Calculated properties

| Formula | Space group | Method | Result |
|---|---|---|---|
| AlIn2PAs2 | P3m1, No. 156 | DFT-PBE | volume of the unit cell (Z = 1) 158.6 Å³ |
| Ga4In2P3Sb3 | P3m1, No. 156 | DFT-PBEsol | unit cell volume 312.4 Å³; number of atoms in the cell 12; volume per atom 26.03 Å³ |
| FeMoP | Pnma, No. 62 | DFT-PBE | cell volume V 145.4 Å³; number of formula units Z 4 |
| Ba2HgS5 | Pnma | HSE06+D3 | volume of the unit cell 843.2 Å³; number of atoms in the cell 32 |
| Al2GaInO6 | Cm, No. 8 | DFT-PBE | unit cell volume 225.6 Å³; number of formula units Z 2; volume per atom 11.28 Å³ |
| TaAgTl2S4 | C2, No. 5 | r2SCAN+rVV10 | volume of the unit cell (16 atoms) 423.7 Å³ |
| SnTiMg4O8 | P-1, No. 2 | rigid-ion Morse (force field) | unit cell volume 172.5 Å³; number of atoms in the cell 14 |
| Zn2Cd2MgS5 | Imm2, No. 44 | PET-OMat-S (machine-learned potential) | conventional cell volume (20 atoms) 460.9 Å³; volume per atom 23.05 Å³ |
| Ga2Ag2STe3 | C2, No. 5 | DFT (r2SCAN) | volume of the unit cell 449.6 Å³; number of atoms in the cell 16 |
| sphalerite (ZnS) | - | r2SCAN+rVV10 | unit cell volume (8 atoms) 155.0 Å³ |
| SnLu6Sr6Rb8Te7O42 | R-3, No. 148 | DFT (r2SCAN) | cell volume V (hexagonal axes, Z = 3) 2896 Å³ |
| Ni3Co5 | Pm-3m, No. 221 | DFT (r2SCAN) | unit cell volume 341.4 Å³; number of atoms in the cell 32; volume per atom 10.67 Å³ |